DFT results

Calculations on Zn₃Sr₂As₂O₂ (I4/mmm) with r²SCAN yield an electron mass m* in the basal (ab) plane of 0.17 m0 and an electron mass parallel to the c-axis of 1.7 m0.
Calculations on CsNa₂Cl₃·2H₂O (C2/c) with r²SCAN yield an electron effective mass at 14° from the a axis of 0.43 m0 and a conduction-band effective mass normal to that direction of 0.44 m0.
Calculations on Cs2H2Cl3F (Fmm2) with r2SCAN+rVV10 yield an electron m* (∥ b) of 0.46 m0, an a-axis electron effective mass of 0.49 m0 and an electron mass parallel to the c-axis of 0.52 m0.
With r2SCAN+rVV10, we obtain for C₂₂H₂₂N₆O₄ (P-1) a conduction-band effective mass 8° off the bc-plane normal of 5.3 m0, a conduction-band effective mass at 15° from [01−1] of 7.7 m0 and a conduction-band effective mass at 7° from [011] of 18 m0.
With r2SCAN+rVV10, we obtain for (H₃O)(H₂)Cl·2H₂O (Cc) a conduction-band effective mass at 21° from [101] of 0.89 m0, an electron m* (∥ b) of 1.2 m0 and a conduction-band effective mass at 2° from [10−1] of 1.3 m0.
Calculations on CaMn₃O₁₃P₃ (P2₁/m) with r2SCAN+U yield an electron m* (∥ b) of 0.60 m0, an electron effective mass at 19° from the c axis of 32 m0 and a conduction-band effective mass 19° off the bc-plane normal of 47 m0.
Calculations on Ba3Cr2WO9 (P63/mmc) with r2SCAN+U yield an electron mass m* in the basal (ab) plane of 1.2 m0.
Calculations on Cu₃LiRb₄F₁₂ (I4/mmm) with r²SCAN yield an electron mass m* in the basal (ab) plane of 0.51 m0.